DFT results

| formula | symmetry | system | functional | remark | result |
|---|---|---|---|---|---|
| wurtzite AlN | P63mc | C_N–Ti_Al complex | HSE06 | at or just beyond a band edge in HSE06 | transition level above valence band (-1/-2) 5.85 eV; transition level below conduction band (-1/-2) -0.25 eV |
| In2BaO4 | P21/m | O_i | HSE06 | - | transition level above valence band (+2/0) 0.76 eV; transition level below conduction band (+2/0) 2.95 eV; transition level above valence band (0/-1) 2.47 eV; transition level below conduction band (0/-1) 1.23 eV; transition level above valence band (-1/-2) 2.77 eV; transition level below conduction band (-1/-2) 0.93 eV |
| Cu2SiSe3 | Cc | Cu on Si's site | r²SCAN with HSE06 band edges | further charges may be stable | transition level above valence band (0/-1) 0.24 eV; transition level below conduction band (0/-1) 1.16 eV |
| NaRhZrO4 | Imma | Mg on Na's site | r²SCAN with HSE06 band edges | - | transition level above valence band (+1/0) 1.96 eV; transition level below conduction band (+1/0) 1.12 eV |
| beta-MoSi2 | P6222 | Sb on Si's site | r²SCAN with HSE06 band edges | further charges may be stable | transition level above valence band (+1/0) 0.54 eV; transition level below conduction band (+1/0) 0.00 eV |
| MgCu2SiS4 | I-42m | V_Si | HSE06 | - | transition level above valence band (+2/+1) 0.46 eV; transition level below conduction band (+2/+1) 2.51 eV; transition level above valence band (-1/-2) 1.42 eV; transition level below conduction band (-1/-2) 1.55 eV; transition level above valence band (-2/-3) 1.96 eV; transition level below conduction band (-2/-3) 1.02 eV |
| W2ZrO8 | P213 | V_O, site 4a at 0.48 0.48 0.48 | DD-RSH-CAM | further charges may be stable | transition level above valence band (+2/+1) 4.77 eV; transition level below conduction band (+2/+1) 2.43 eV; transition level above valence band (+1/0) 5.45 eV; transition level below conduction band (+1/0) 1.75 eV |
| 4H-SiC | - | B_C–V_Si complex | HSE06 | B_C–v_Si(0) can rearrange into a lower defect; B_C–v_Si(-1) can rearrange into a lower defect; B_C–v_Si can rearrange into a lower defect | transition level above valence band (0/-1) 1.07 eV; transition level below conduction band (0/-1) 2.07 eV |
| Sr2GaAlSe5 | Cmc21 | Si on Al's site | r²SCAN+rVV10 with HSE06 band edges | - | transition level above valence band (+1/0) 1.13 eV; transition level below conduction band (+1/0) 1.14 eV; transition level above valence band (0/-1) 1.48 eV; transition level below conduction band (0/-1) 0.78 eV |
| Rb3GePSe7 | P-1 | As_Se, site 2i at 0.04 0.93 0.69 | r²SCAN+rVV10 with HSE06 band edges | - | transition level above valence band (+1/0) 0.62 eV; transition level below conduction band (+1/0) 1.88 eV; transition level above valence band (0/-1) 1.22 eV; transition level below conduction band (0/-1) 1.28 eV |
| m-HfO2 | - | N_O–F_i complex | HSE06 | N_O–F_i(+4) can rearrange into a lower defect; the host may rearrange around N_O–F_i(+4); N_O–F_i(+3) can rearrange into a lower defect; the host may rearrange around N_O–F_i(+3); N_O–F_i can rearrange into a lower defect | transition level above valence band (+4/+3) 1.00 eV; transition level below conduction band (+4/+3) 4.68 eV |
| antifluorite Na2S | Fm-3m | Ca_Na | DD-RSH-CAM | - | transition level above valence band (+1/0) 4.83 eV; transition level below conduction band (+1/0) 0.11 eV |
| chalcopyrite ZnSiAs2 | I-42d | V_Si | r²SCAN with HSE06 band edges | further charges may be stable | transition level above valence band (+2/+1) 0.14 eV; transition level below conduction band (+2/+1) 1.63 eV; transition level above valence band (+1/0) 0.42 eV; transition level below conduction band (+1/0) 1.34 eV; transition level above valence band (0/-2) 1.05 eV; transition level below conduction band (0/-2) 0.72 eV |
| InN | F-43m | In on N's site | r²SCAN with HSE06 band edges | further charges may be stable | transition level above valence band (+4/+3) 0.38 eV; transition level below conduction band (+4/+3) 0.09 eV; transition level above valence band (+3/+2) 0.42 eV; transition level below conduction band (+3/+2) 0.05 eV; transition level above valence band (+2/+1) 0.45 eV; transition level below conduction band (+2/+1) 0.02 eV |
| CuLa3GeSe7 | P63 | V_Cu | r²SCAN+rVV10 with HSE06 band edges | further charges may be stable | transition level above valence band (0/-1) 0.21 eV; transition level below conduction band (0/-1) 1.94 eV |
| β-AlGaO3 | - | V_Al | HSE06 | further charges may be stable | transition level above valence band (+2/+1) 0.35 eV; transition level below conduction band (+2/+1) 4.83 eV; transition level above valence band (+1/-1) 1.45 eV; transition level below conduction band (+1/-1) 3.73 eV; transition level above valence band (-1/-2) 1.83 eV; transition level below conduction band (-1/-2) 3.36 eV |